Ba6Sb2AsS (P2_1/c, No. 14) | r2SCAN+rVV10 | formation enthalpy: -1.4 eV atom⁻¹
Fe3Pd5Al (C2, No. 5) | r2SCAN | bulk modulus K: 172 GPa